With r2SCAN, we obtain for CuInTi4Se8 [R3m, no. 160] a shear modulus of 29.0 GPa, a Young modulus of 76.9 GPa, a Poisson's ratio of 0.33, a density of 5.34 g/cm³, a bulk modulus under hydrostatic loading of 74.3 GPa and a universal anisotropy index A^U of 0.31.

With r2SCAN, we obtain for Sr2AgAl3 [Cm] a shear modulus of 26.6 GPa, a Young modulus of 66.9 GPa, a Poisson's ratio of 0.26, a density of 3.99 g/cm³, a bulk modulus under hydrostatic loading of 45.1 GPa and a universal anisotropy index A^U of 0.62.

With r2SCAN, we obtain for Sc4SiSe2 [Cmcm, no. 63] a shear modulus of 39.9 GPa, a Young modulus of 103 GPa, a Poisson's ratio of 0.29, a density of 4.12 g/cm³, a bulk modulus under hydrostatic loading of 83.3 GPa and a universal anisotropy index A^U of 0.50.

With r2SCAN, we obtain for Aurivillius-phase SrBi2Ta2O9 [Cmc2_1, no. 36] a shear modulus of 69 GPa and a Young modulus of 163 GPa.

With r2SCAN, we obtain for HfSn(BO3)2 [R-3, no. 148] a shear modulus of 47.9 GPa, a Young modulus of 126 GPa, a Poisson's ratio of 0.32, a density of 5.72 g/cm³, a bulk modulus under hydrostatic loading of 107 GPa and a universal anisotropy index A^U of 1.8.

With r2SCAN+rVV10, we obtain for Cs5BiHfO3 [P2_1/m, no. 11] a shear modulus of 12 GPa and a Young modulus of 31 GPa.

With r2SCAN, we obtain for Ca2NbIr3 [P6_3/mmc, no. 194] a shear modulus of 58.3 GPa, a Young modulus of 156 GPa, a Poisson's ratio of 0.34, a density of 11.2 g/cm³, a bulk modulus under hydrostatic loading of 158 GPa and a universal anisotropy index A^U of 0.69.

With r2SCAN, we obtain for MgZn5O6 [C2/m, no. 12] a shear modulus of 81 GPa and a Young modulus of 212 GPa.

With r2SCAN, we obtain for Gd2HfN3 [C2/m] a shear modulus of 138 GPa and a Young modulus of 334 GPa.

Calculations on TiCoGa5 [P4/mbm] with r2SCAN yield a shear modulus of 42 GPa and a Young modulus of 112 GPa.

Calculations on LiBa3Ta2O5(BO3)2F [Amm2, no. 38] with r2SCAN yield a shear modulus of 33 GPa and a Young modulus of 90 GPa.

With r2SCAN, we obtain for Tm2CoGe2 [C2/m, no. 12] a shear modulus of 64.2 GPa, a Young modulus of 159 GPa, a Poisson's ratio of 0.24, a density of 9.58 g/cm³, a bulk modulus under hydrostatic loading of 100 GPa and a universal anisotropy index A^U of 0.10.

With r2SCAN+U, we obtain for MgIn6WO12 [P-1, no. 2] a shear modulus of 63.4 GPa, a Young modulus of 168 GPa, a Poisson's ratio of 0.33, a density of 7.17 g/cm³, a bulk modulus under hydrostatic loading of 158 GPa and a universal anisotropy index A^U of 0.46.

Calculations on Y8TiB12CO2 [P-3m1, no. 164] with r2SCAN yield a shear modulus of 148 GPa and a Young modulus of 344 GPa.

Calculations on L12 FePt3 [Pm-3m, no. 221] with r2SCAN yield a shear modulus of 96 GPa and a Young modulus of 254 GPa.

Calculations on Sc2PdGa [P4/mmm, no. 123] with r2SCAN yield a shear modulus of 43.9 GPa, a Young modulus of 115 GPa, a Poisson's ratio of 0.31, a density of 6.04 g/cm³, a bulk modulus under hydrostatic loading of 101 GPa and a universal anisotropy index A^U of 0.61.

Calculations on Ba2CdGa7 [P-4m2] with r2SCAN yield a shear modulus of 33 GPa and a Young modulus of 83 GPa.

With r2SCAN, we obtain for SrLaRu2Si2 [P4mm, no. 99] a shear modulus of 37.0 GPa, a Young modulus of 88.3 GPa, a Poisson's ratio of 0.19, a density of 5.96 g/cm³, a bulk modulus under hydrostatic loading of 27.3 GPa and a universal anisotropy index A^U of 4.9.

With r2SCAN, we obtain for NiCd3 [P4_2/mnm, no. 136] a shear modulus of 26 GPa and a Young modulus of 70 GPa.

With r2SCAN+rVV10, we obtain for KErTe2 [R-3m, no. 166] a shear modulus of 21 GPa and a Young modulus of 53 GPa.

With r2SCAN+U, we obtain for K2LiCoF6 [Immm, no. 71] a shear modulus of 24.5 GPa, a Young modulus of 64.2 GPa, a Poisson's ratio of 0.31, a density of 3.42 g/cm³, a bulk modulus under hydrostatic loading of 55.7 GPa and a universal anisotropy index A^U of 2.4.

With r2SCAN, we obtain for Sc4GaAsSe2 [P2/m, no. 10] a shear modulus of 49.7 GPa, a Young modulus of 124 GPa, a Poisson's ratio of 0.24, a density of 4.83 g/cm³, a bulk modulus under hydrostatic loading of 80.6 GPa and a universal anisotropy index A^U of 0.65.

With r2SCAN, we obtain for Nb2RhSi2 [C2/m, no. 12] a shear modulus of 105 GPa, a Young modulus of 270 GPa, a Poisson's ratio of 0.29, a density of 7.58 g/cm³, a bulk modulus under hydrostatic loading of 215 GPa and a universal anisotropy index A^U of 0.41.

With r2SCAN, we obtain for Ba2Mg3 [Fdd2] a shear modulus of 6.6 GPa, a Young modulus of 17.7 GPa, a Poisson's ratio of 0.34, a density of 2.92 g/cm³, a bulk modulus under hydrostatic loading of 18.1 GPa and a universal anisotropy index A^U of 1.1.